r2SCAN+U run on Rb2CuCoF6 (Cmmm) finished: unit cell volume (Z = 2) = 280.0 Å³
MACE-MPA-0 (machine-learned potential) run on scheelite-type NaO4I (I41/a) finished: unit-cell volume = 383.5 Å³, number of atoms in the cell = 24
DFT-LDA run on calcium ruthenium platinum silicide CaRuPtSi2 (I-4m2) finished: unit-cell volume (Z = 2) = 162.7 Å³, volume per atom = 16.27 Å³
PBE0 run on 1:2 ordered perovskite Ba3MgNb2O9 finished: unit cell volume (15 atoms) = 204.1 Å³